Computed values

| Crystal | Symmetry | Method | Bulk modulus B [GPa] |
|---|---|---|---|
| LaYGe2 | #38 | DFT (r2SCAN) | 75 |
| LaYB8 | #136 | DFT (r2SCAN) | 177 |
| Ca2Zn16Al | #160 | DFT (r2SCAN) | 80 |
| YSF | #166 | DFT (r2SCAN) | 83 |